{"compound": "NiCoGaO4", "space_group": "P4122", "system": "at 600 K", "method": "r²SCAN+U", "50% thermal conductivity accumulation frequency [cm^-1]": 83, "90% thermal conductivity accumulation frequency [cm^-1]": 146}
{"compound": "Au2Se", "space_group": "P4/nmm", "system": "at 300 K", "method": "r²SCAN+rVV10", "50% thermal conductivity accumulation frequency [cm^-1]": 29, "90% thermal conductivity accumulation frequency [cm^-1]": 88}